Formula; Space group; Functional; Remark; Result
Au5PdSn6; P-3m1; PBEsol; -; "unit cell volume 263.7 Å³; number of formula units Z 1"
Ti3O3N2; C2/m; HSE06; -; "unit-cell volume 350.7 Å³; number of formula units Z 4"
SnGeS2; Cm; r²SCAN; doubtful: it relaxed to a cell whose proportions differ from the given one's by over 8%; "unit cell volume 187.2 Å³; number of formula units Z 2; volume per atom 23.40 Å³"
Ba4NaAgLi2Te4F4; I-42m; r²SCAN; -; volume of the conventional unit cell (32 atoms) 818.7 Å³
α-beryllium bromide; -; LAK; -; "volume of the conventional unit cell 323.4 Å³; number of atoms in the cell 12; volume per atom 26.95 Å³"
Ac2TiO2N2; I4/mmm; r2SCANh; -; "unit-cell volume 209.2 Å³; number of formula units Z 2"
InSeO3F; P-1; PBEsol; -; "unit cell volume (12 atoms) 168.9 Å³; volume per atom 14.08 Å³"
ordered Mg0.5Zn0.5Se; Aem2; r²SCAN; -; "volume of the conventional unit cell (32 atoms) 781.7 Å³; volume per atom 24.43 Å³"
Y3AuAl3; Cmcm; r²SCAN; -; volume of the conventional unit cell (28 atoms) 646.5 Å³
Sc6AgTe2; P-62m; r²SCAN; -; "cell volume V (9 atoms) 203.8 Å³; volume per atom 22.65 Å³"
Ce2TaNbN6; P21/c; r²SCAN; -; "volume of the conventional unit cell 253.2 Å³; number of formula units Z 2"
Hf2MoC3; P-3m1; PBEsol; -; unit-cell volume (6 atoms) 68.60 Å³
Ca3In2As4; C2/c; r2SCAN+rVV10; -; "unit cell volume 954.4 Å³; number of formula units Z 4"
Dy2MgTiO6; R3m; r²SCAN; -; unit-cell volume (hexagonal axes, 30 atoms) 388.8 Å³
SnO2; C2/m; PBE; -; volume of the conventional unit cell (Z = 8) 350.2 Å³
Ca5Ga2As4; Cmce; r²SCAN; -; volume of the conventional unit cell (Z = 4) 1295 Å³